1. Hf₄C₂Bi (#166): r2SCAN λ at the reflectance dip 430 nm, reflectance R(λ_dip) 32 %
2. Sn₂InV₉ (#131): r2SCAN rigidity modulus 68 GPa, Young's modulus (Y) 171 GPa
3. C₄H₁₃Na₅O₁₆P₂ (#15): r2SCAN+rVV10 electric field gradient Vzz at P 4.99 ×10²¹ V/m², asymmetry parameter of the electric field gradient at P 0.81
4. trigonal CaMg₂Sb₂ (0001) covered by cubic BaZrO₃ (110): r2SCAN+rVV10 separation work 0.994 J m⁻², shortest distance across the interface 1.94 Å, dipole-induced potential shift at the interface -0.460 eV
5. ZnSrPF (#129): r2SCAN percent a-axis strain at 1% volumetric strain 0.28, linear strain along c (%) per 1% increase in volume 0.44
6. PdRh₂Sb (#139): r2SCAN electric field gradient Vzz at Rh 0.52 ×10²¹ V/m², asymmetry parameter of the electric field gradient at Rh 0.00, electric field gradient Vzz at Pd -1.95 ×10²¹ V/m², asymmetry parameter of the electric field gradient at Pd 0.00, magnitude of e²qQ/h at the Pd site 31.1 MHz, highest Pd NQR frequency 9.32 MHz
7. NbNiFrO₂F₄ (#5): HSE06 size of the largest magnetic moment inside any nickel atomic sphere 1.75 μ_B
8. CoMgO₂ (#156): r2SCAN+U magnetic moment 0.00 μB/atom